r2SCAN+rVV10, harmonic predicts that AgRb3Cs2Sb2 (R3m, No. 160) has a root-mean-square displacement of Rb along one axis at 298 K by r2SCAN with dispersion forces of 0.191 Å.
r2SCAN+rVV10, harmonic gives PtRbCsP2 (Cmcm, No. 63) a root-mean-square displacement of Rb along one axis at 298 K by r2SCAN with dispersion forces of 0.144 Å.